Calculated properties

monoclinic MgZr3N [C2/m, no. 12] by r2SCAN → principal EFG component Vzz at the Mg site 1.25 ×10²¹ V/m², asymmetry parameter η of the Mg EFG tensor 0.68, absolute value of the nuclear quadrupole coupling constant of magnesium 6.01 MHz, maximum magnesium nuclear quadrupole resonance (NQR) frequency 1.68 MHz, principal EFG component Vzz at the N site 1.59 ×10²¹ V/m², asymmetry parameter η of the N EFG tensor 0.96
CsMnO4 [Pnma] by r2SCAN → principal EFG component Vzz at the Cs site -3.56 ×10²¹ V/m², asymmetry parameter η of the Cs EFG tensor 0.78, absolute value of the nuclear quadrupole coupling constant of cesium 0.296 MHz, maximum cesium nuclear quadrupole resonance (NQR) frequency 0.059 MHz, principal EFG component Vzz at the Mn site -0.68 ×10²¹ V/m², asymmetry parameter η of the Mn EFG tensor 0.39
orthorhombic BaCeW2N6 [Amm2, no. 38] by r2SCAN → principal EFG component Vzz at the Ba site 2.28 ×10²¹ V/m², asymmetry parameter η of the Ba EFG tensor 0.92, absolute value of the nuclear quadrupole coupling constant of barium 13.0 MHz, maximum barium nuclear quadrupole resonance (NQR) frequency 7.35 MHz, principal EFG component Vzz at the W site 29.6 ×10²¹ V/m², asymmetry parameter η of the W EFG tensor 0.08
triclinic Ba3YTi2O8 [P-1, no. 2] by r²SCAN+U → principal EFG component Vzz at the Y site -3.54 ×10²¹ V/m², asymmetry parameter η of the Y EFG tensor 0.69
Tutton salt Rb2Mn(SeO4)2·6H2O by r²SCAN+U → principal EFG component Vzz at the Rb site 1.82 ×10²¹ V/m², asymmetry parameter η of the Rb EFG tensor 0.65, absolute value of the nuclear quadrupole coupling constant of rubidium 5.88 MHz, maximum rubidium nuclear quadrupole resonance (NQR) frequency 3.14 MHz, principal EFG component Vzz at the Mn site -2.88 ×10²¹ V/m², asymmetry parameter η of the Mn EFG tensor 0.39
tetragonal La2MnCuAs2O2 [P-4m2, no. 115] by r2SCAN → principal EFG component Vzz at the As site 4.62 ×10²¹ V/m², asymmetry parameter η of the As EFG tensor 0.00, absolute value of the nuclear quadrupole coupling constant of arsenic 34.7 MHz, maximum arsenic nuclear quadrupole resonance (NQR) frequency 17.4 MHz
triclinic CuC3N3H4Cl [P-1, no. 2] by r²SCAN+rVV10 → principal EFG component Vzz at the Cu site 5.57 ×10²¹ V/m², asymmetry parameter η of the Cu EFG tensor 0.87, absolute value of the nuclear quadrupole coupling constant of copper 29.6 MHz, maximum copper nuclear quadrupole resonance (NQR) frequency 16.6 MHz, principal EFG component Vzz at the Cl site -6.10 ×10²¹ V/m², asymmetry parameter η of the Cl EFG tensor 0.35
orthorhombic La2Ir2Ga [Immm, no. 71] by r2SCAN → principal EFG component Vzz at the La site 8.11 ×10²¹ V/m², asymmetry parameter η of the La EFG tensor 0.94, absolute value of the nuclear quadrupole coupling constant of lanthanum 40.4 MHz, maximum lanthanum nuclear quadrupole resonance (NQR) frequency 7.84 MHz, principal EFG component Vzz at the Ga site 10.7 ×10²¹ V/m², asymmetry parameter η of the Ga EFG tensor 0.37
Rb2RuBr4F2 [C2/m] by r²SCAN+rVV10 → principal EFG component Vzz at the F site 11.8 ×10²¹ V/m², asymmetry parameter η of the F EFG tensor 0.02
orthorhombic Ba2ZnSn3 [Pmm2, no. 25] by r2SCAN → principal EFG component Vzz at the Zn site 4.37 ×10²¹ V/m², asymmetry parameter η of the Zn EFG tensor 0.67, absolute value of the nuclear quadrupole coupling constant of zinc 12.9 MHz, maximum zinc nuclear quadrupole resonance (NQR) frequency 3.60 MHz
SrCa2LaPd [P4/mmm] by r2SCAN → principal EFG component Vzz at the Sr site 1.61 ×10²¹ V/m², asymmetry parameter η of the Sr EFG tensor 0.00, absolute value of the nuclear quadrupole coupling constant of strontium 11.9 MHz, maximum strontium nuclear quadrupole resonance (NQR) frequency 1.98 MHz, principal EFG component Vzz at the Ca site -4.69 ×10²¹ V/m², asymmetry parameter η of the Ca EFG tensor 0.10
GdPt2InSi [P4/nmm] by r2SCAN → principal EFG component Vzz at the Gd site 10.3 ×10²¹ V/m², asymmetry parameter η of the Gd EFG tensor 0.01, absolute value of the nuclear quadrupole coupling constant of gadolinium 318 MHz, maximum gadolinium nuclear quadrupole resonance (NQR) frequency 159 MHz, principal EFG component Vzz at the In site -5.27 ×10²¹ V/m², asymmetry parameter η of the In EFG tensor 0.05